DFT results

With HSE06+D3, we obtain for monoclinic AsOF (#9) ((100)-plane biaxial strain: +2%) an atomic volume of 18.1 Å3/atom.

Calculations on orthorhombic PoO(TeO₃) (#46) with HSE06 hybrid DFT yield a calculated electronic band gap of 3.95 eV.

Calculations on monoclinic CsNaCeS₃ (#11) with r2SCAN+rVV10 yield an electron effective mass along the b axis of 38 mₑ.

Calculations on monoclinic KLiSnS₂ (#12) with r2SCAN meta-GGA yield a r2SCAN band gap without spin-orbit coupling of 2.06 eV.

With r2SCAN meta-GGA, we obtain for cubic Co₄SnS₈ (#216) (at T = 300 K) a lattice thermal conductivity of 14 W/mK, a phonon thermal conductivity of the isotopically pure crystal of 14 W/mK, a κL at 100 nm grain size of 6.3 W/mK, a lattice thermal diffusivity of 6.7 mm²/s, a CV of 2.02 MJ/(m³ K) and a heat-capacity-weighted anharmonic phonon linewidth as a percentage of frequency of 0.51.

With DFT (PBEsol), we obtain for orthorhombic Hf₂WRu₃Si₃ (#38) a density of states N(E) averaged over approximately EF ± 0.2 eV of 0.564 states/eV per atom.

Calculations on tetragonal Ca₂Ag₃AuGa₄ (#115) with r2SCAN meta-GGA yield an elastic constant C11 of 87.9 GPa, an elastic constant C12 of 50.0 GPa, an elastic constant C13 of 67.2 GPa, an elastic constant C33 of 104 GPa, an elastic constant C44 of 23.0 GPa and an elastic constant C66 of 22.3 GPa.

Calculations on a PtZr/HfO₂ stack with r2SCAN meta-GGA (remark: a learned potential made the glass) yield a vacuum WF of the gate electrode with the dielectric removed of 3.50 eV and a work of separation W_sep without relaxation of 3.10 J m-2.

With r2SCAN with HSE06 band edges, we obtain for a N dopant on a Se site (NSe) in monoclinic Ag₂B₂SeS₃ (#5) (at the chemical potential limit most favorable to the defect) a defect formation energy E^f for a mid-gap Fermi level of 2.04 eV.

With r2SCAN meta-GGA, we obtain for In substituting for Ge (3-fold site) in Hf2Ge3SiN8 (Cm) (1 in 6) a length of lattice vector a of 10.40 angstrom, a unit-cell edge length b of 5.993 angstrom, a c-axis lattice parameter of 6.070 angstrom, an average distance from the dopant site to its 3 nearest neighbors of 2.099 angstrom and a relative variation of the volume per atom of 2.356 %.

With PBE0, we obtain for RhSi (P21/c) a calculated direct band gap of 1.43 eV.

With DFT (PBEsol), we obtain for monoclinic SrGa₂O₄ (#14) (remark: of the electrons alone, at long wavelengths) a RI of 1.86 and a birefringence Δn of 0.0443.